Simulation summary

crystal & space group & case & functional & remark & result & measured \\
\hline
defect chalcopyrite HgGa2Se4 & I-4 & - & DFT (r2SCAN) & - & calculated direct band gap 1.381 eV & smallest direct gap 1.95 eV (thiogallate, 300 K, optical) \\
Ta$_2$B & P-3m1, no. 164 & - & PET-OMat-S (machine-learned potential) & - & Voigt–Reuss–Hill shear modulus 91.86 GPa; aggregate Young's modulus Y (VRH) 240.1 GPa; C$_{11}$ 384.9 GPa; C$_{12}$ 112.5 GPa; C$_{13}$ 114.4 GPa; C$_{33}$ 415.0 GPa & - \\
AsF$_5$ & I4/m, no. 87 & -1.6% biaxial strain parallel to (001) & PBE+D3 & doubtful: it relaxed to a cell whose proportions differ from the given one's by over 8% & calculated direct band gap 3.319 eV & - \\
LiNd & Pm-3m & - & DFT (r2SCAN) & - & average volume per atom 28.4 Å^3/atom & - \\
BaAl$_4$ & I4/mmm, no. 139 & - & r2SCAN, for the best-conducting or the mean polarisation & above a zero of ε1 at 1.21 eV that is too damped to count & lowest plasmon energy for the electric field along the most conductive direction or averaged over directions 11.87 eV & - \\
hexagonal B$_4$TiY & P6/mmm, No. 191 & - & phonons alone in r2SCAN, at 300 K & - & r2SCAN electron mean free path at 300 K 15.5 nm & - \\
SrBO2(ClO2) & Cm & - & DFT (r2SCAN) & - & net magnetization 0.00 μ_B/atom & - \\
NaBaAs & P-62m & - & an optimally tuned hybrid with spin-orbit coupling & - & calculated bandgap energy 1.60 eV & - \\